Simulation summary

WNb2Se2S4 [Cm, No. 8] by r2SCAN+D3(BJ) (remark: doubtful: the cell and its end members may not have kept one structure) → energy of mixing from Nb2WSe6 and Nb2WS6 in the C2/m structure 4.032 meV/atom